Computed values

Formula	Space group	Functional	Result
YPt$_3$As	#107	DFT-r2SCAN	bulk modulus 168 GPa
Na$_5$BO$_4$	#23	DFT-r2SCAN	formation energy -1.79 eV per atom